Computed values

* GeTe3 (P4/mmm): DFT (PBEsol) lowest optical phonon at the zone centre (negative if imaginary) -82.33 cm⁻¹
* orthorhombic PdSi, -1.2% uniaxial strain along [001]: PET-OMat-S (machine-learned potential) lowest optical phonon at the zone centre (negative if imaginary) 80.14 cm⁻¹